Simulation summary

Na5AcO4 (C2/m) | DFT (r2SCAN) | formation energy: -1.87 eV atom⁻¹
GaAl4Sb5 (I-4, tetragonal) | PBEsol+D3 | formation energy: -0.11 eV atom⁻¹
AlAg8 (I4/mmm, tetragonal) | PBEsol+D3(BJ) (remark: doubtful: it includes the strain energy of another functional's geometry) | formation energy: -0.01 eV atom⁻¹
Zn2HgMgS4 (I-4, tetragonal) | DFT (r2SCAN) | formation energy: -0.95 eV atom⁻¹
CoAuTe2 (P63/mmc, hexagonal) | hybrid DFT (HSE06) | formation energy: -0.15 eV atom⁻¹
WVTa14 (Cmmm, orthorhombic) | DFT (r2SCAN) | formation energy: -0.01 eV atom⁻¹
Sc3Mg3Co (Fd-3m) | DFT (r2SCAN) | formation energy: -0.03 eV atom⁻¹
Sc2Ti2BiSb (I4mm) | DFT (r2SCAN) | formation energy: -0.64 eV atom⁻¹
NdCuIn3 (I4mm) | DFT (r2SCAN) (remark: doubtful: it includes the strain energy of another functional's geometry) | formation energy: -0.43 eV atom⁻¹
CrCoCsCl6 (C2, monoclinic) | r2SCAN+U+rVV10 | formation energy: -1.50 eV atom⁻¹
HoPSeS3 (P-1) | r2SCAN+rVV10 | formation energy: -1.16 eV atom⁻¹
CuAgZr4 (P4/mmm, tetragonal) | hybrid DFT (HSE06) | formation energy: -0.12 eV atom⁻¹
tolbachite (CuCl2) | revTPSS (remark: it relaxed far from the starting structure) | formation energy: -0.47 eV atom⁻¹ [expt.: formation enthalpy -220.1 kJ/mol (298 K)]
TiZrN2O (C2/m, monoclinic) | DFT (r2SCAN) | formation energy: -2.26 eV atom⁻¹
PdFe2 (Cmmm, orthorhombic) | DFT (r2SCAN) (remark: doubtful: it relaxed to a cell whose proportions differ from the given one's by over 8%) | formation energy: -0.03 eV atom⁻¹
PuLiO3 (Pnma, orthorhombic) | DFT (r2SCAN) | formation energy: -2.77 eV atom⁻¹
Bi3ScSe3Te3 (R3m) | r2SCAN+D3(BJ) | formation energy: -0.63 eV atom⁻¹
TlKGeSe2S (C2/m, monoclinic) | r2SCAN+rVV10 | formation energy: -0.76 eV atom⁻¹
tetragonal TlSe | revTPSS | formation energy: -0.29 eV atom⁻¹ [expt.: formation enthalpy -14.65 kcal/mol (298 K)]
Co8Cu9Se16 (I-42m, tetragonal) | DFT (r2SCAN) | formation energy: -0.23 eV atom⁻¹
Ag4Au3 (C2/m) | DFT (r2SCAN) | formation energy: -0.02 eV atom⁻¹
CoFe4Hf (F-43m, cubic) | hybrid DFT (HSE06) | formation energy: -0.03 eV atom⁻¹
C10H10Cl5FeN2 (Ama2, orthorhombic) | r2SCAN+rVV10 | formation energy: -0.33 eV atom⁻¹
RbK3Cl4F4 (Amm2, orthorhombic) | DFT (PBEsol) | formation energy: -1.87 eV atom⁻¹